DFT results

Q: What does r2SCAN meta-GGA give for Pt2IrThB (P4mm, #99)?
A: The unit-cell volume is 82.10 Å³ and the number of atoms in the cell is 5.

Task: estimate the r²SCAN+U result for Np2AcO8 (Cm, #8).
Answer: unit-cell volume 352.7 Å³ and number of formula units Z 2

Task: estimate the DFT (PBEsol) result for ordered Al0.25In0.375Ga0.375N (P3m1, #156).
Answer: unit-cell volume (16 atoms) 202.1 Å³ and volume per atom 12.63 Å³

Q: What does DFT (PBEsol) give for niobium diarsenide (C2/m, #12)?
A: The unit-cell volume is 212.6 Å³, the number of formula units Z is 4 and the volume per atom is 17.72 Å³.

Task: estimate the r2SCAN meta-GGA result for PtSn2ZrSe8 (C2/m, #12).
Answer: unit-cell volume (24 atoms) 629.2 Å³

Task: estimate the DFT (PBEsol) result for HfZrC2 (R-3m).
Answer: unit-cell volume (hexagonal axes, 12 atoms) 149.7 Å³

Q: What does HSE06+D3 give for chalcopyrite BeSiAs2 (I-42d)?
A: The unit-cell volume is 289.9 Å³ and the number of atoms in the cell is 16.

Task: estimate the DFT (PBEsol) result for NiGdAs (P6_3/mmc, #194).
Answer: unit-cell volume 107.8 Å³, number of formula units Z 2 and volume per atom 17.97 Å³

Task: estimate the SevenNet-0 (machine-learned potential) result for NaO2Cl (Cmcm) (remark: doubtful: it relaxed to a cell whose proportions differ from the given one's by over 8%).
Answer: unit-cell volume (Z = 4) 280.5 Å³ and volume per atom 17.53 Å³

Task: estimate the DFT (PBE) result for Ta2CSi (R-3m).
Answer: unit-cell volume (hexagonal axes) 168.6 Å³, number of atoms in the cell 12 and volume per atom 14.05 Å³

Q: What does r²SCAN+rVV10 give for CuThSi (P6_3/mmc, #194)?
A: The unit-cell volume is 120.4 Å³ and the number of formula units Z is 2.

Task: estimate the r2SCAN meta-GGA result for VFe6Co (I4/mmm).
Answer: unit-cell volume 188.2 Å³ and number of formula units Z 2

Q: What does r2SCAN meta-GGA give for K5Se3 (I4/m, #87)?
A: The unit-cell volume is 1009 Å³ and the number of formula units Z is 4.

Q: What does HSE06 hybrid DFT give for Zr4O2SbS (P-6m2, #187)?
A: The unit-cell volume is 127.3 Å³ and the number of formula units Z is 1.

Q: What does r²SCAN+rVV10 give for MnHoPS (P4/nmm, #129)?
A: The unit-cell volume (8 atoms) is 170.0 Å³ and the volume per atom is 21.25 Å³.

Task: estimate the HSE06 hybrid DFT result for AlPdBaLiS4 (I-4, #82).
Answer: unit-cell volume 345.0 Å³ and number of atoms in the cell 16